{"formula": "manganese monoxide (MnO)", "sg": "Cmc21", "xc": "GGA-PBEsol", "cell volume (8 atoms) [Å³]": 95.75}
{"formula": "V5Al2C3 (vanadium aluminum carbide)", "sg": "R-3m", "xc": "HSE06", "cell volume (hexagonal axes) [Å³]": 330.3, "number of formula units Z": 3}
{"formula": "Cu-Sn compound CuSn2", "sg": "Fm-3m", "xc": "r²SCAN", "cell volume [Å³]": 265.3, "number of formula units Z": 4}
{"formula": "Ba10Ca4MnMo5O30", "sg": "I4/m", "xc": "r²SCAN+U", "cell volume [Å³]": 1458, "number of atoms in the cell": 100}
{"formula": "dicesium neptunate (Cs2NpO4)", "sg": "I4/mmm", "xc": "r²SCAN", "cell volume (Z = 2) [Å³]": 286.2, "volume per atom [Å³]": 20.44}
{"formula": "Ti3SnO8 (titanium tin oxide)", "sg": "C222", "xc": "LDA", "cell volume [Å³]": 281.6, "number of formula units Z": 2}
{"formula": "BaHfO2 (barium hafnium oxide)", "sg": "R3m", "xc": "GGA-PBE", "cell volume (hexagonal axes, Z = 3) [Å³]": 246.0}
{"formula": "ferric oxychloride (FeOCl)", "sg": "Pmmn", "xc": "r²SCAN+U+rVV10", "cell volume (6 atoms) [Å³]": 98.46, "volume per atom [Å³]": 16.41}